Simulation summary

crystal, symmetry, theory, result
tetragonal intermetallic Ba2Ag7In, P-4m2, DFT (r2SCAN), number of 5p electrons per indium atom in filled states 2.6; occupied In 5p band centre relative to EF -2.24 eV
tetragonal intermetallic Y4NiZn3, P4/mmm, DFT (r2SCAN), number of 4d electrons per yttrium atom in filled states 2.4; occupied Y 4d band centre relative to EF -1.82 eV; number of 3d electrons per nickel atom in filled states 8.9; occupied Ni 3d band centre relative to EF -1.74 eV; number of 3d electrons per zinc atom in filled states 9.9; occupied Zn 3d band centre relative to EF -7.24 eV
hexagonal MgCo6As3P, P-6m2, DFT (r2SCAN), number of 3p electrons per phosphorus atom in filled states 3.7; occupied P 3p band centre relative to EF -5.93 eV
Zr2ON2, P1, DFT (r2SCAN), number of 4d electrons per zirconium atom in filled states 1.9; occupied Zr 4d band center relative to the valence band maximum -3.20 eV; number of 2p electrons per oxygen atom in filled states 4.9; occupied O 2p band center relative to the valence band maximum -3.97 eV; number of 2p electrons per nitrogen atom in filled states 4.2; occupied N 2p band center relative to the valence band maximum -2.10 eV
monoclinic C13H16BNO2, C2/c, r2SCAN+rVV10, number of 2p electrons per carbon atom in filled states 2.9; occupied C 2p band center relative to the valence band maximum -3.75 eV; number of 1s electrons per hydrogen atom in filled states 0.7; occupied H 1s band center relative to the valence band maximum -4.57 eV; number of 2p electrons per boron atom in filled states 1.3; occupied B 2p band center relative to the valence band maximum -4.03 eV
monoclinic intermetallic Pd8CuAg2, C2/m, DFT (r2SCAN), number of 4d electrons per palladium atom in filled states 9.3; occupied Pd 4d band centre relative to EF -2.34 eV; number of 3d electrons per copper atom in filled states 9.8; occupied Cu 3d band centre relative to EF -1.86 eV; number of 4d electrons per silver atom in filled states 9.8; occupied Ag 4d band centre relative to EF -4.25 eV
monoclinic praseodymium scandium borate, -, DFT (r2SCAN), number of 2p electrons per oxygen atom in filled states 4.9; occupied O 2p band center relative to the valence band maximum -2.69 eV
tetragonal Mg4As2O, I4/mmm, DFT (r2SCAN), number of 4s electrons per arsenic atom in filled states 1.8; occupied As 4s band center relative to the valence band maximum -10.24 eV; number of 4p electrons per arsenic atom in filled states 5.0; occupied As 4p band center relative to the valence band maximum -1.96 eV; number of 2p electrons per oxygen atom in filled states 5.5; occupied O 2p band center relative to the valence band maximum -5.17 eV